compound  space group  theory  photon energy hν at the 1 per micron onset of direct absorption [eV]  calculated excess of the optical onset over the energy gap [eV]  photon energy hν at the 10 per micron onset of direct absorption [eV]  α_dir(589 nm) [per μm]  ideal solar conversion efficiency of a 0.5 micron thick PV cell without phonon-assisted absorption [%]
Fe2OCl2  Fddd  r2SCAN+U shifted to the HSE06 gap  3.88  0.36  4.49  0.00  0.4
Bi2(SO4)3  C2/c  r2SCAN shifted to the HSE06 gap  6.04  0.03  6.28  0.00  0.0
CuZn₂(PO₄)₂  P1̄  r2SCAN shifted to the HSE06 gap  4.06  0.04  4.63  0.00  0.0
calcium iodide  P3̄m1  r2SCAN+rVV10 shifted to the HSE06 gap  5.21  0.65  5.31  0.00  0.0